Li8Bi2Po (Immm)
functional: r²SCAN
hole mass (along a): 0.17 m_e
hole mass (along b): 0.63 m_e
hole mass (along c): 23 m_e

AsBO$_3$Sr$_3$ (P6$_3$/mmc, No. 194)
functional: r²SCAN
hole mass (in the ab plane): 11 m_e
hole mass (along c): 0.40 m_e

C$_{18}$H$_{34}$Ge$_4$S$_2$ (P$\bar{1}$, No. 2)
functional: r²SCAN+rVV10
hole mass (along b): 1.2 m_e

Er$_2$Se$_4$Sr (Pnma, No. 62)
functional: r²SCAN+rVV10
hole mass (along a): 0.34 m_e
hole mass (along c): 1.2 m_e
hole mass (along b): 2.0 m_e

CsSc3(SeO3)2F6 (P-3m1)
functional: r²SCAN
hole mass (in the ab plane): 5.1 m_e

Fr2NiF5 (P4/mmm)
functional: r²SCAN+U
hole mass (along c): 0.61 m_e

TlCu2IBr2 (P21/m)
functional: r²SCAN+rVV10
hole mass (at 12° from c): 1.9 m_e
hole mass (along b): 2.6 m_e
hole mass (at 12° from the normal to the bc plane): 5.9 m_e

BaNiNpO$_6$ (C2, No. 5)
functional: r²SCAN+U
hole mass (at 20° from a): 4.0 m_e
hole mass (along b): 21 m_e
hole mass (at 20° from the normal to the ab plane): 24 m_e

Cd$_2$KP$_2$Rb (P$\bar{3}$m1, No. 164)
functional: r²SCAN+rVV10
hole mass (in the ab plane): 0.28 m_e
hole mass (along c): 5.8 m_e

BCsK$_2$Se$_3$ (Pmmn, No. 59)
functional: r²SCAN+rVV10
hole mass (along a): 1.0 m_e
hole mass (along c): 1.2 m_e
hole mass (along b): 3.7 m_e

Cl$_2$Fe$_5$O$_{18}$Te$_6$ (P1, No. 1)
functional: r²SCAN+U+rVV10
hole mass (at 18° from [110]): 16 m_e
hole mass (at 21° from [1−11]): 31 m_e

FrCmTe$_4$ (P4/nbm, No. 125)
functional: r²SCAN+rVV10
hole mass (in the ab plane): 0.37 m_e

CdCs$_2$F$_4$ (I4/mmm, No. 139)
functional: r²SCAN
hole mass (in the ab plane): 1.7 m_e

BiGeS$_3$Tl (P2$_1$/m, No. 11)
functional: r²SCAN+rVV10
hole mass (along b): 0.27 m_e
hole mass (at 15° from [10−1]): 1.1 m_e
hole mass (at 14° from [101]): 2.4 m_e

Cl$_6$CsRbTh (P$\bar{3}$1c, No. 163)
functional: r²SCAN+rVV10
hole mass (in the ab plane): 14 m_e
hole mass (along c): 4.6 m_e

HLa$_2$LiO$_3$ (Immm, No. 71)
functional: r²SCAN
hole mass (along a): 0.62 m_e
hole mass (along b): 0.79 m_e

CoNi$_2$Rb$_2$S$_4$ (Fmmm, No. 69)
functional: r²SCAN
hole mass (along b): 1.7 m_e
hole mass (along a): 5.2 m_e

AgLaOTe (P4/nmm, No. 129)
functional: r²SCAN
hole mass (in the ab plane): 0.38 m_e
hole mass (along c): 1.4 m_e

ClN$_2$Sr$_2$ (C2/c, No. 15)
functional: r²SCAN
hole mass (along b): 1.9 m_e
hole mass (at 7° from the normal to the bc plane): 6.7 m_e
hole mass (at 7° from c): 13 m_e

AsCdPSi (I2$_1$2$_1$2$_1$, No. 24)
functional: r²SCAN
hole mass (along c): 0.27 m_e
hole mass (along a): 0.50 m_e
hole mass (along b): 0.54 m_e

C32H32N2O4Zn (C2)
functional: r²SCAN+rVV10
hole mass (at 4° from the normal to the ab plane): 8.8 m_e
hole mass (along b): 11 m_e

F$_8$K$_3$Na$_3$Ni (R$\bar{3}$m, No. 166)
functional: r²SCAN+U
hole mass (along c): 37 m_e

SrAcCrO4 (I4mm)
functional: r²SCAN+U
hole mass (in the ab plane): 2.8 m_e

Cs$_2$HfPu$_2$Se$_6$ (C2/m, No. 12)
functional: r²SCAN+rVV10
hole mass (along a): 0.30 m_e
hole mass (along b): 0.99 m_e
hole mass (normal to the ab plane): 41 m_e